{"compound": "GaCr8Te16", "space_group": "P-4m2", "method": "r²SCAN+rVV10", "cell volume V (Z = 1) [Å³]": 670.8}
{"compound": "Fr2I2K2O", "space_group": "I4/mmm", "method": "r²SCAN+rVV10", "cell volume V (Z = 2) [Å³]": 563.1}
{"compound": "Bi6S2Se4Te3", "space_group": "P-1", "method": "rev-vdW-DF2", "cell volume V [Å³]": 454.0, "number of formula units Z": 1}
{"compound": "Au9Ca2Zn8", "space_group": "R-3m", "method": "r²SCAN", "cell volume V (hexagonal axes) [Å³]": 1015, "number of formula units Z": 3}
{"compound": "Al4PSb3", "space_group": "I-42m", "method": "GGA-PBEsol", "cell volume V [Å³]": 428.7, "number of formula units Z": 2}
{"compound": "gamma-N3Nb4", "space_group": "I4/mmm", "method": "DFT-LDA", "cell volume V (Z = 2) [Å³]": 160.6}
{"compound": "C2H4N2S2", "space_group": "P2_1/c", "method": "HSE06+D3", "cell volume V [Å³]": 250.1, "number of atoms in the cell": 20, "volume per atom [Å³]": 12.51}
{"compound": "SnHg2ZnTe4", "space_group": "P-4m2", "method": "HSE", "cell volume V (Z = 1) [Å³]": 288.7, "volume per atom [Å³]": 36.08}
{"compound": "CsF6Mn", "space_group": "R-3m", "method": "GGA-PBEsol", "cell volume V (hexagonal axes) [Å³]": 412.8, "number of formula units Z": 3}
{"compound": "PaRuY2", "space_group": "Pnma", "method": "r²SCAN", "cell volume V (Z = 4) [Å³]": 435.4, "volume per atom [Å³]": 27.21}
{"compound": "C24H31KN4O16", "space_group": "P-1", "method": "r²SCAN+rVV10", "cell volume V [Å³]": 705.3, "number of atoms in the cell": 76, "volume per atom [Å³]": 9.280}
{"compound": "Co2In2Si3", "space_group": "P-3m1", "method": "r²SCAN", "cell volume V (Z = 11) [Å³]": 1248, "volume per atom [Å³]": 16.21}